Task: estimate the DFT-r2SCAN result for Sn<sub>8</sub>Co<sub>7</sub> [P2/m, No. 10].
Answer: plasma frequency 3.49 eV, rms Fermi velocity ⟨v_F²⟩^(1/2) 4.64 ×10⁵ m/s, ρ·λ 20.7 ×10⁻¹⁶ Ω m², ω<sub>p</sub>,min 1.97 eV, maximum Drude plasma frequency 4.75 eV and ρλ product along the best axis 11.8 ×10⁻¹⁶ Ω m²

Q: What does r²SCAN+U give for AcMo(PO4)2 [P-3]?
A: The mean Ac Bader volume is 21.1 Å³, the mean Mo Bader volume is 13.1 Å³, the mean P Bader volume is 2.8 Å³ and the mean O Bader volume is 14.9 Å³.

Q: What does r²SCAN with spin–orbit coupling give for free carriers (electrons) in GaInSr<sub>2</sub>S<sub>5</sub> [Cmc2<sub>1</sub>, No. 36]?
A: The max. power factor/τ (T = 300 K) is 5.4 ×10¹⁰ W/(m K² s), the max. power factor/τ (T = 600 K) is 16 ×10¹⁰ W/(m K² s) and the max. power factor/τ (T = 900 K) is 28 ×10¹⁰ W/(m K² s).

Task: estimate the r²SCAN+rVV10 result for Y<sub>2</sub>As [Pnma, No. 62].
Answer: ΔE<sub>f</sub> -1.14 eV atom⁻¹

Q: What does r²SCAN with HSE06 band edges give for a magnesium substitutional on lithium (Mg<sub>Li</sub>) in Li<sub>2</sub>Rb<sub>2</sub>SiO<sub>4</sub> [P-1, No. 2] (2i site at (0.43, 0.19, 0.44), under the growth conditions most favorable for the defect) (remark: further charges may be stable)?
A: The E<sub>form</sub> (E<sub>F</sub> at midgap) is 0.15 eV.

Q: What does DFT-r2SCAN give for NiSn2 [Fm-3m] (remark: metallic, and in good metals electrons carry most of the heat)?
A: The electronic thermal conductivity LσT at 300 K (Wiedemann–Franz) is 88 W m⁻¹ K⁻¹, the bulk-to-shear modulus ratio is 2.48, the longitudinal wave speed c<sub>L</sub> is 4.22 km/s, the transverse sound velocity is 2.16 km/s, the average acoustic velocity is 2.42 km/s, the Debye temperature θ<sub>D</sub> is 265 K and the amorphous limit of the lattice thermal conductivity is 0.64 W m⁻¹ K⁻¹.

Task: estimate the HSE06+D3 result for ordered AlSb<sub>0.5</sub>P<sub>0.5</sub> [I-42d, No. 122].
Answer: volume 23.6 Å3/atom

Task: estimate the r²SCAN+rVV10 result for C2H8Cl2CuN4 [C2/c].
Answer: 1s-projected electron count per H site in the occupied bands 0.6, occupied H 1s band center relative to the valence band maximum -5.44 eV, 3p-projected electron count per Cl site in the occupied bands 5.6 and occupied Cl 3p band center relative to the valence band maximum -2.04 eV